Calculated properties

According to PET-OMat-S (machine-learned potential), Hf5ScRu4Ga2 in #139 has an arithmetic mean of the Voigt and Reuss shear moduli of 65.78 GPa, a Hill Young's modulus EH of 171.8 GPa, a highest Γ-point phonon frequency of the simulation cell of 257.8 cm-1, an energy of mixing ΔE_mix (reference states: Sc3Ru2Ga and Hf3Ru2Ga, both in space group P4/mmm) of -6.743 meV atom⁻¹, a ν (Hill average) of 0.306 and an isotropic aggregate VP of 4.476 km s⁻¹. At the r2SCAN+rVV10 level, hexagonal Rb3Sb in P63/mmc shows an E_hull of 0.0 meV atom⁻¹, an energy of cohesion of 1.84 eV per atom, a calculated density of 3.28 g/cc and a formation energy with SOC of -0.515 eV per atom. As measured, Rb3Sb (cubic) has a density of 3.64 g/cm³ (X-ray density). According to r2SCAN, Ba2LaPdO6 in Fm-3m has a g(EF) of 0.55 per eV per atom. According to r2SCAN+rVV10, C2/c Y2MoO6(100) on P-43m Cu3NbS4(100), fit 2 has a shortest nearest-neighbour distance across the interface of 1.86 Å. At the r2SCAN level, Sr2Pt4Ge3As in #115 shows a Sr-4d N(EF) per eV per Sr atom of 0.36, a Pt-5d N(EF) per eV per Pt atom of 0.32, a Ge-4s N(EF) per eV per Ge atom of 0.059, a Ge-4p N(EF) per eV per Ge atom of 0.48, an As-4s N(EF) per eV per As atom of 0.033 and an As-4p N(EF) per eV per As atom of 0.25. At the r2SCAN level, the (001) surface plane of KSmF4 in #62 (outermost layer K, subsurface F, from the bulk band edges) (remark: 4f levels left out) shows a surface electron affinity χ of -1.20 eV. According to r2SCAN with HSE06 band edges, the ZrRuSi/GaN(0001) interface (remark: this method failed its lab check) has an Ec − EF at the interface of 1.35 eV and an EF − Ev at the interface of 1.80 eV. According to r2SCAN, Ta3RuPt2 in Pmma has an unscreened free-carrier plasma energy ħω_p of 4.59 eV, an unscreened plasma energy (minimum over polarisation directions) of 3.51 eV, a lowest plasmon energy of 14.12 eV, a plasmonic figure of merit −ε′/ε″ at 633 nm of 0.11, a solar absorptance of an opaque sample of 37 % and a visible light transmittance of a 10 nm film of 18 %. According to r2SCAN with HSE06 band edges, Ga vacancy in spinel ZnGa2O4 in Fd-3m (in the growth that favours it most) has a charge-state +2 formation energy (EF at the VB maximum) of 4.14 eV, a charge-state +1 formation energy (EF at the VB maximum) of 4.97 eV, a charge-state -2 formation energy (EF at the VB maximum) of 9.43 eV and a charge-state -3 formation energy (EF at the VB maximum) of 12.06 eV. According to HSE06, a substitutional magnesium impurity at the titanium site (MgTi) in Ti2PdAl8 in #123 (1-in-8 replacement) has a density of states within about 0.4 eV of the Fermi energy of 0.349 states/eV per atom. At the MEAM (force field) level, V4Ni in #12 (biaxial ε∥ = -1.5%, (001) plane) shows a lowest optical-branch frequency at the BZ center (negative for an imaginary mode) of 142.4 cm-1. According to r2SCAN+rVV10, the tetragonal TaMoN(001)/cubic AgSbF6(100) interface has a shortest nearest-neighbour distance across the interface of 1.99 Å and an interfacial dipole of -2.41 eV. According to r2SCAN, La2NbN3 in C2/c has an avg. Bader vol. (La) of 20.2 Å³, an avg. Bader vol. (Nb) of 13.6 Å³ and an avg. Bader vol. (N) of 15.2 Å³. At the r2SCAN+rVV10 with HSE06 band edges level, Bi(0001) on WO3(001) (monoclinic tungsten trioxide structure) shows an Ec − EF at the interface of 0.39 eV. According to r2SCAN+rVV10, LaAgTe2 in P2/m has an electron effective mass m* of 0.44 mₑ. At the r2SCAN level, Y2Au3InAl4 in P-4m2 shows a single-crystal elastic constant C11 of 163 GPa, a single-crystal elastic constant C12 of 56.9 GPa, a single-crystal elastic constant C13 of 86.6 GPa, a single-crystal elastic constant C33 of 146 GPa, a single-crystal elastic constant C44 of 45.2 GPa and a single-crystal elastic constant C66 of 43.5 GPa.